First-principles data

Within vdW-DF-cx, Ba2OBr2 in Ibam is found to have a cell volume V (Z = 4) of 615.6 Å³.

Within DFT (r2SCAN), Co6 Fe1 Ti5 in Immm is found to have a cell volume V (Z = 2) of 312.2 Å³.